DFT results

r²SCAN run on Cu2PtSn in Pmmn finished: electrons per atom (filled shells, Cu 3d) = 9.8, band centre from the Fermi level (filled shells, Cu 3d) = -3.05 eV, electrons per atom (filled shells, Pt 5d) = 9.2, band centre from the Fermi level (filled shells, Pt 5d) = -3.63 eV, electrons per atom (filled shells, Sn 5s) = 1.5, band centre from the Fermi level (filled shells, Sn 5s) = -8.36 eV
r²SCAN+U run on Na2Co(PO4)F in Pbcn finished: electrons per atom (filled shells, Co 3d) = 7.2, band centre from the valence band top (filled shells, Co 3d) = -2.25 eV, electrons per atom (filled shells, P 3p) = 1.1, band centre from the valence band top (filled shells, P 3p) = -5.31 eV, electrons per atom (filled shells, O 2p) = 5.1, band centre from the valence band top (filled shells, O 2p) = -3.11 eV
r²SCAN run on Al7CaZn5 in Imm2 finished: electrons per atom (filled shells, Zn 3d) = 9.9, band centre from the Fermi level (filled shells, Zn 3d) = -8.24 eV, electrons per atom (filled shells, Al 3p) = 2.6, band centre from the Fermi level (filled shells, Al 3p) = -4.27 eV
r²SCAN run on Hf3VP4 in P3m1 finished: electrons per atom (filled shells, Hf 5d) = 3.1, electrons per atom (filled shells, V 3d) = 3.9, band centre from the Fermi level (filled shells, V 3d) = -2.23 eV, electrons per atom (filled shells, P 3p) = 3.8, band centre from the Fermi level (filled shells, P 3p) = -4.16 eV
r²SCAN+rVV10 run on C15H10ClNO2 in P-1 finished: electrons per atom (filled shells, C 2p) = 2.7, band centre from the valence band top (filled shells, C 2p) = -4.86 eV, electrons per atom (filled shells, H 1s) = 0.7, band centre from the valence band top (filled shells, H 1s) = -5.60 eV, electrons per atom (filled shells, O 2p) = 4.6, band centre from the valence band top (filled shells, O 2p) = -3.81 eV
r²SCAN+rVV10 run on Y8Ga3Te4Se in R-3m finished: electrons per atom (filled shells, Te 5s) = 1.6, band centre from the Fermi level (filled shells, Te 5s) = -12.14 eV, electrons per atom (filled shells, Te 5p) = 4.5, band centre from the Fermi level (filled shells, Te 5p) = -3.76 eV, electrons per atom (filled shells, Se 4p) = 4.6, band centre from the Fermi level (filled shells, Se 4p) = -4.49 eV
r²SCAN run on Al3Ge2RuY3 in P-62m finished: electrons per atom (filled shells, Y 4d) = 2.1, band centre from the Fermi level (filled shells, Y 4d) = -2.48 eV, electrons per atom (filled shells, Ru 4d) = 7.5, band centre from the Fermi level (filled shells, Ru 4d) = -1.99 eV, electrons per atom (filled shells, Al 3p) = 2.1, band centre from the Fermi level (filled shells, Al 3p) = -3.12 eV
r²SCAN run on Cu2La8Zn in C2/m finished: electrons per atom (filled shells, Zn 3d) = 9.9, band centre from the Fermi level (filled shells, Zn 3d) = -7.16 eV
r²SCAN run on TaCoPd in Cmcm finished: electrons per atom (filled shells, Ta 5d) = 4.0, band centre from the Fermi level (filled shells, Ta 5d) = -2.95 eV, electrons per atom (filled shells, Co 3d) = 7.8, band centre from the Fermi level (filled shells, Co 3d) = -2.43 eV, electrons per atom (filled shells, Pd 4d) = 9.2, band centre from the Fermi level (filled shells, Pd 4d) = -3.60 eV
r²SCAN run on InO3Tl in R-3 finished: electrons per atom (filled shells, In 5p) = 0.7, band centre from the valence band top (filled shells, In 5p) = -2.60 eV, electrons per atom (filled shells, O 2p) = 4.9, band centre from the valence band top (filled shells, O 2p) = -1.76 eV
r²SCAN run on Cu4Ge2La in Cmmm finished: electrons per atom (filled shells, La 5d) = 2.3, band centre from the Fermi level (filled shells, La 5d) = -2.60 eV, electrons per atom (filled shells, La 4f) = 0.2, band centre from the Fermi level (filled shells, La 4f) = -2.01 eV, electrons per atom (filled shells, Cu 3d) = 9.7, band centre from the Fermi level (filled shells, Cu 3d) = -3.21 eV
r²SCAN run on Ru2Sb2Sr in I4/mmm finished: electrons per atom (filled shells, Ru 4d) = 7.7, band centre from the Fermi level (filled shells, Ru 4d) = -2.22 eV, electrons per atom (filled shells, Sb 5s) = 1.6, band centre from the Fermi level (filled shells, Sb 5s) = -10.30 eV, electrons per atom (filled shells, Sb 5p) = 3.5, band centre from the Fermi level (filled shells, Sb 5p) = -3.95 eV